Computed values

Calculations on Cu₃SeAt (space group Cm) with r2SCAN+rVV10 yield an energy above hull of 37 meV/atom, a density of 7.60 g/cm³ and a formation energy with spin-orbit coupling of -0.028 eV/atom.
With r2SCAN+rVV10, we obtain for CaFeSi (space group Cmme) an energy above hull of 63 meV/atom, a cohesive energy of 4.35 eV/atom and a density of 3.61 g/cm³.
Calculations on La₄Al₂O₉ (space group P2₁/c) with DFT-r2SCAN yield an energy above hull of 12 meV/atom, a cohesive energy of 6.86 eV/atom and a density of 5.28 g/cm³.
With DFT-r2SCAN, we obtain for Nb₂Te₃O₁₁ (space group P2₁2₁2) an energy above hull of 0.0 meV/atom, a cohesive energy of 5.05 eV/atom, a density of 4.99 g/cm³ and a formation energy with spin-orbit coupling of -1.857 eV/atom.
With DFT-r2SCAN, we obtain for Rb3LiPu2O9 (space group P-3m1) an energy above hull of 58 meV/atom, a cohesive energy of 4.67 eV/atom, a density of 6.43 g/cm³ and a formation energy with spin-orbit coupling of -2.354 eV/atom.
With r2SCAN+rVV10, we obtain for Sr₄BiS₂ (space group Cmcm) an energy above hull of 68 meV/atom, a cohesive energy of 4.13 eV/atom, a density of 4.50 g/cm³ and a formation energy with spin-orbit coupling of -1.764 eV/atom.
Calculations on GaTaOBr₄ (space group C2) with r2SCAN+rVV10 yield an energy above hull of 58 meV/atom, a cohesive energy of 4.21 eV/atom, a density of 5.39 g/cm³ and a formation energy with spin-orbit coupling of -1.326 eV/atom.
With r2SCAN+rVV10, we obtain for TlSmSiSe₄ (space group P2₁/m) (remark: 4f levels left out) an energy above hull of 0.0 meV/atom, a density of 6.06 g/cm³ and a formation energy with spin-orbit coupling of -1.141 eV/atom.
With r2SCAN+rVV10, we obtain for CdZnSn₂As₄ (space group I-4) an energy above hull of 6 meV/atom, a cohesive energy of 2.98 eV/atom, a density of 5.61 g/cm³ and a formation energy with spin-orbit coupling of -0.207 eV/atom.
Experiment gives BaSn(PO4)2 (C2/m) a density of 4.369 g/cm³ (single crystal, 298 K, X-ray density, single-crystal X-ray diffraction). Calculations on BaSn(PO₄)₂ (space group P-3) with DFT-r2SCAN yield an energy above hull of 0.0 meV/atom, a cohesive energy of 5.49 eV/atom, a density of 4.51 g/cm³ and a formation energy with spin-orbit coupling of -2.588 eV/atom.
With r2SCAN+rVV10, we obtain for Cs₄RbBr₅ (space group Immm) an energy above hull of 38 meV/atom, a cohesive energy of 3.14 eV/atom and a density of 3.69 g/cm³.
Calculations on Ag5In2F12 (space group C2/m) with DFT-r2SCAN yield an energy above hull of 61 meV/atom, a cohesive energy of 3.40 eV/atom and a density of 5.71 g/cm³.
With DFT-r2SCAN, we obtain for KGaS2 (space group C2/c) an energy above hull of 0.0 meV/atom, a cohesive energy of 3.64 eV/atom and a density of 2.88 g/cm³.
When K3SiTe3 (C2/m) is measured, the density is 3.36 g/cm³ (monoclinic, directly measured). With r2SCAN+rVV10, we obtain for K₃SiTe₃ (space group C2/m) an energy above hull of 0.0 meV/atom, a cohesive energy of 3.13 eV/atom, a density of 3.43 g/cm³ and a formation energy with spin-orbit coupling of -0.969 eV/atom.
Calculations on C₁₆H₁₆O₁₄U (space group P-1) with r2SCAN+rVV10 yield an energy above hull of 121 meV/atom, a cohesive energy of 5.24 eV/atom, a density of 2.56 g/cm³ and a formation energy with spin-orbit coupling of -0.843 eV/atom.
With r2SCAN+rVV10, we obtain for Pb2US4 (space group Pbam) an energy above hull of 33 meV/atom, a cohesive energy of 4.63 eV/atom, a density of 6.99 g/cm³ and a formation energy with spin-orbit coupling of -1.057 eV/atom.
With DFT-r2SCAN, we obtain for CaTi₂O₅ (space group Cmcm) an energy above hull of 108 meV/atom, a cohesive energy of 6.51 eV/atom and a density of 3.02 g/cm³.
With r2SCAN+rVV10, we obtain for CsRbZrTe₃ (space group C2/c) an energy above hull of 40 meV/atom, a cohesive energy of 3.72 eV/atom, a density of 4.54 g/cm³ and a formation energy with spin-orbit coupling of -1.199 eV/atom.
Calculations on BaAg₂ZrF₈ (space group P2/m) with DFT-r2SCAN yield an energy above hull of 98 meV/atom, a cohesive energy of 4.78 eV/atom and a density of 5.10 g/cm³.
With r2SCAN+rVV10, we obtain for Rb₂TmInI₆ (space group R-3) (remark: 4f levels left out) an energy above hull of 30 meV/atom, a density of 4.46 g/cm³ and a formation energy with spin-orbit coupling of -1.386 eV/atom.
With r2SCAN+rVV10, we obtain for Na₃Cr₂SbTe₆ (space group C2/m) an energy above hull of 26 meV/atom, a cohesive energy of 3.05 eV/atom, a density of 5.31 g/cm³ and a formation energy with spin-orbit coupling of -0.645 eV/atom.
With DFT-r2SCAN, we obtain for PmNpO4 (space group P4/mbm) (remark: 4f levels left out) an energy above hull of 8 meV/atom, a density of 9.12 g/cm³ and a net moment without 4f moments of 2 μB per formula unit.
Calculations on CaBO₂(OH) (space group P2₁) with DFT-r2SCAN yield an energy above hull of 8 meV/atom, a cohesive energy of 5.76 eV/atom and a density of 2.58 g/cm³.
With r2SCAN+rVV10, we obtain for CsTmBeSe₃ (space group P2₁/m) (remark: 4f levels left out) an energy above hull of 26 meV/atom and a density of 5.27 g/cm³.
Calculations on C₂₀H₁₀O₁₈Sm₂ (space group P-1) with r2SCAN+rVV10 (remark: 4f levels left out) yield an energy above hull of 132 meV/atom and a density of 2.72 g/cm³.
With r2SCAN+U+rVV10, we obtain for TlHgVCl₄ (space group P2₁/m) an energy above hull of 175 meV/atom, a density of 4.74 g/cm³ and a formation energy with spin-orbit coupling of -1.024 eV/atom.
Calculations on TlCu2ZrCl8 (space group P-1) with r2SCAN+rVV10 yield an energy above hull of 37 meV/atom, a cohesive energy of 3.67 eV/atom, a density of 3.81 g/cm³ and a formation energy with spin-orbit coupling of -1.393 eV/atom.
Calculations on Pu₂OBr₃ (space group C2/m) with r2SCAN+rVV10 yield an energy above hull of 11 meV/atom, a cohesive energy of 4.81 eV/atom, a density of 7.90 g/cm³ and a formation energy with spin-orbit coupling of -2.307 eV/atom.
With r2SCAN+rVV10, we obtain for CsCe2US8 (space group P-1) an energy above hull of 121 meV/atom, a cohesive energy of 4.96 eV/atom, a density of 4.41 g/cm³ and a formation energy with spin-orbit coupling of -1.634 eV/atom.
With r2SCAN+rVV10, we obtain for C₂₀H₃₀Li₂N₂O₁₂ (space group P-1) an energy above hull of 109 meV/atom, a cohesive energy of 4.70 eV/atom and a density of 1.44 g/cm³.
Calculations on Tl₃Hg₂USe₆ (space group C2/m) with r2SCAN+rVV10 yield an energy above hull of 18 meV/atom, a cohesive energy of 3.21 eV/atom, a density of 8.35 g/cm³ and a formation energy with spin-orbit coupling of -0.625 eV/atom.
As measured, In2BP3O12 (hexagonal) has a density of 3.901 g/cm³ (calculated from X-ray cell). Calculations on In₂BP₃O₁₂ (space group P6₃/m) with DFT-r2SCAN yield an energy above hull of 11 meV/atom, a cohesive energy of 5.39 eV/atom and a density of 3.84 g/cm³.